| Crystal | Space group | Case | Functional | Third-law entropy at 298.15 K [J/(mol K)] | experimental value |
|---|---|---|---|---|---|
| rutile SnO2 | P42/mnm | at a pressure of 3 GPa | GGA-PBEsol | 55.50 | SnO2 (P42/mnm) at ambient pressure: standard entropy = 49.04 J/(mol K) (298.15 K) |